Crystal  Symmetry  System  Theory  Remark  Result  experiment
GaP (110) deposited on ScAlN2 (110) [wurtzite (10-10)]  -  -  r2SCAN+rVV10  -  work of separation 1.17 J m-2; shortest film–substrate distance 1.74 Å; potential step due to the interface dipole 2.10 eV  -
LiAgCuF6  C2/c  -  r²SCAN  -  volume per atom 11.6 Å3/atom  -
AgCu2TaSe4  P-42m  V_Ta, in the growth that favours it most  r2SCAN+rVV10 with HSE06 band edges  -  defect formation energy at the valence band maximum (q = -2) 5.21 eV; defect formation energy at the valence band maximum (q = -3) 7.30 eV; defect formation energy at the valence band maximum (q = -4) 9.85 eV; defect formation energy at the valence band maximum (q = -5) 12.80 eV  -
orthorhombic CsPbBr3  -  (100) surface  r2SCAN+rVV10  perhaps lowered by a distortion  surface energy σ 0.22 J m-2  -
Cu5Sn  Cmmm  (100) surface, 3.8 Å film  r²SCAN  -  surface energy σ 1.27 J m-2  -
Ca2RhNbO6  P21/c  at 300 K  r²SCAN  -  third- to second-order force ratio F_3/F_2 in percent at classical thermal displacements 15; four-phonon percentage of the total scattering rate of heat-carrying phonons 7; percentage contribution of tunneling to thermal conductivity 8  -
La4CuSn8  Pmm2  -  r²SCAN  -  single-crystal elastic constant C44 39.2 GPa; single-crystal elastic constant C55 39.7 GPa; single-crystal elastic constant C66 49.7 GPa  -
wurtzite CdS  P63mc  -0.75% uniaxial strain along [1-100]  HSE  -  a 4.150 Å; cell parameter along the c axis 6.786 Å; mass density 4.715 g/cm3; mean nearest-neighbour distance 2.544 Å; shortest S–neighbor distance in the first coordination shell 2.544 Å; maximum first-shell S–neighbour separation r_max 2.553 Å  unstrained CdS (P63mc): density = 4.82 g/cm³ (300 K); unstrained CdS (wurtzite, P63mc): a = 4.16, c = 6.756 Å
a-In6Se67S27  -  -  r2SCAN+rVV10  a learned potential made the glass; its conductivities tend to be high  k_min(300 K) in the Cahill-Pohl model 0.25 W/m·K; Cahill-Pohl minimum thermal conductivity at high temperature 0.25 W/m·K; longitudinal wave velocity 2.11 km/s; transverse sound velocity 1.12 km/s  -
scheelite-type BaMoO4  I41/a  V_O, in the growth that favours it most  r2SCAN with HSE06 band edges  further charges may be stable  formation energy with the Fermi level at midgap 0.34 eV  -
Sr2MgAg4Ga3  P-4m2  -  optB88-vdW  -  DOS within ~0.4 eV of E_F 0.512 states/eV per atom  -
Ag2TiCrS4  P2/m  on the lattice of Na2TiCrS4  HSE  -  wavenumber of the lowest-lying optical phonon at the Brillouin zone centre (negative if imaginary) -252.1 cm⁻¹  -